SevenNet-0 (machine-learned potential) run on trigonal Ga7AlN5As3 [P3m1, No. 156], -4.5% biaxial strain in the (0001) plane finished: frequency of the lowest Γ-point optical mode (negative values denote imaginary frequencies) = 38.97 1/cm
r2SCAN run on amorphous ZrO2 deposited on In2AsP (remark: a learned potential made the glass; this method failed its lab check) finished: mass density of the insulator = 5.262 g/cm^3, optical dielectric constant of the insulator = 4.525